r²SCAN gives Ir4CuAl5 [P4/mmm] an interband part of Im ε(ω) at a photon energy of 0.5 eV of 34, an interband part of Im ε(ω) at a photon energy of 0.75 eV of 34, an interband part of Im ε(ω) at a photon energy of 1 eV of 31, an interband part of Im ε(ω) at a photon energy of 1.25 eV of 32, an interband part of Im ε(ω) at a photon energy of 1.5 eV of 30 and an interband part of Im ε(ω) at a photon energy of 2 eV of 17.
r2SCAN+D3(BJ) predicts that C₃₀H₃₂N₂O₂ [P1̄, #2] has a lowest q = 0 optical phonon frequency ν_opt (minus sign if imaginary) of 42.21 cm-1.